{"compound": "strontium iridium silicide Sr3Ir4Si4", "space_group": "Immm", "system": "Mössbauer signal from 193Ir nuclei", "method": "r2SCAN", "mean isomer shift against Ir metal [mm/s]": 0.69}
{"compound": "Ni16Si7PoO32", "space_group": "P-43m", "method": "B3LYP", "net magnetic moment [μB per atom]": 0.00}
{"compound": "ordered W0.5Mo0.5STe", "space_group": "P21/m", "system": "I_S center (next to 3 W), on 1 of 8 sublattice sites", "method": "rev-vdW-DF2", "density of states within about 0.4 eV of the Fermi level [states/eV per atom]": 0.387}
{"compound": "sodium cadmium iodide Na6CdI8", "space_group": "Fm-3m", "method": "r2SCAN+rVV10", "electrons per atom (filled shells, Cd 4d)": 10, "band centre from the valence band top (filled shells, Cd 4d) [eV]": -7.38, "electrons per atom (filled shells, I 5p)": 5.7, "band centre from the valence band top (filled shells, I 5p) [eV]": -1.03}
{"compound": "AcAl(PO4)2", "space_group": "C2/m", "method": "r2SCAN", "electrons per atom (filled shells, P 3p)": 1.1, "band centre from the valence band top (filled shells, P 3p) [eV]": -5.21, "electrons per atom (filled shells, O 2p)": 5.0, "band centre from the valence band top (filled shells, O 2p) [eV]": -2.86}
{"compound": "ZrTa2Nb2", "space_group": "R-3m", "method": "r2SCAN", "elastic constant (C11) [GPa]": 209, "elastic constant (C12) [GPa]": 128, "elastic constant (C13) [GPa]": 144, "elastic constant (C33) [GPa]": 192, "elastic constant (C44) [GPa]": 36.5, "elastic constant (C14) [GPa]": 0.0}
{"compound": "Sc2FeZnC", "space_group": "P4/mmm", "method": "r2SCAN", "formation energy [eV per atom]": -0.43}
{"compound": "Ti3Te5", "space_group": "P-1", "method": "r2SCAN+rVV10", "net magnetic moment [μB per atom]": 0.14}
{"compound": "gadolinium vanadium oxide GdVO3", "space_group": "Pnma", "method": "r2SCAN+U", "energy above hull [meV/atom]": 0.0, "density [g/cm³]": 7.38, "measured": "density 7.41 g/cm³ (perovskite, from unit-cell volume)"}
{"compound": "Nb5RuCN5", "space_group": "P3m1", "method": "r2SCAN", "density of states within about 0.4 eV of the Fermi level [states/eV per atom]": 0.526}
{"compound": "Sr-Ca-Pt compound SrCaPt", "space_group": "Pnma", "system": "(101) slab, terminated by SrPt over Sr", "method": "r2SCAN", "work function [eV]": 2.70}
{"compound": "Ho-V-Sn compound HoV6Sn6", "space_group": "P6/mmm", "system": "(0001) slab, terminated by 2 Sn over Sn", "method": "r2SCAN", "work function [eV]": 4.67}
{"compound": "hcp erbium(10-11) deposited on tetragonal silver gallium selenide (101)", "method": "r2SCAN+rVV10", "remark": "this method failed a lab check: work of separation", "work of separation [J/m²]": 2.43}
{"compound": "Sr3LaMn2W2O12", "space_group": "P1", "method": "r2SCAN+U", "bulk modulus [GPa]": 142}
{"compound": "barium neptunium oxide Ba2NpO5", "space_group": "C2/c", "method": "r2SCAN+U", "sizes of spin moments (with spin-orbit coupling, Np) [μB]": 0.92}
{"compound": "AgBaAsTe3(110)", "space_group": "P21/m", "system": "d_slab = 3.9 Å", "method": "rev-vdW-DF2", "surface electron affinity [eV]": 3.70}